DFT results

compound, symmetry, method, remark, result
In₃GeO₆, #36, HSE06 + SOC, -, carrier concentration n = p in the undoped material at 300 K 1.3e+21 per cm³; carrier concentration n = p in the undoped material at 600 K 1.3e+21 per cm³; carrier concentration n = p in the undoped material at 900 K 1.3e+21 per cm³
IrAsSe, #29, r2SCAN + SOC, -, carrier concentration n = p in the undoped material at 900 K 3.6e+16 per cm³
Nb2Ru3Sn2, R3m, r2SCAN + SOC, "The undoped crystal's own electrons and holes change the coefficient by 10 μV/K or more up to 10¹⁸ per cm³ at 300 K, up to 10¹⁹ at 600 K and up to 10²⁰ at 900 K, and the second set's often at heavier doping and lower temperature too. Those values, of which some even have their sign reversed, hang on the gap, and on giving electrons and holes the same relaxation time. HSE06 gives these bands a gap of 0.69 eV", carrier concentration n = p in the undoped material at 300 K 1.4e+17 per cm³; carrier concentration n = p in the undoped material at 600 K 5.8e+18 per cm³; carrier concentration n = p in the undoped material at 900 K 2.8e+19 per cm³
strontium calcium indium arsenide Sr₂CaIn₂As₄, #12, r2SCAN + SOC, "The undoped crystal's own electrons and holes change the coefficient by 10 μV/K or more up to 10¹⁸ per cm³ at 600 K and up to 10¹⁹ at 900 K, and the second set's often at heavier doping and lower temperature too. Those values, of which some even have their sign reversed, hang on the gap, and on giving electrons and holes the same relaxation time. r2SCAN usually makes a gap too narrow. HSE06 gives these bands a gap of 0.73 eV", carrier concentration n = p in the undoped material at 300 K 2e+15 per cm³; carrier concentration n = p in the undoped material at 600 K 5.3e+17 per cm³; carrier concentration n = p in the undoped material at 900 K 4.8e+18 per cm³